Calculated properties

When monoclinic MnAlB (space group C2/m, #12) is calculated with PET-OMat-S (machine-learned potential), the unit-cell volume (12 atoms) is 125.9 Å³.